AlY₄At₅ (C2/m, no. 12) | r2SCAN+rVV10 | yttrium 4d occupation number per atom: 2.1 | band center ε_4d − EF of occupied Y states: -2.43 eV | aluminum 3p occupation number per atom: 2.6 | band center ε_3p − EF of occupied Al states: -1.33 eV | astatine 6p occupation number per atom: 5.2 | band center ε_6p − EF of occupied At states: -4.44 eV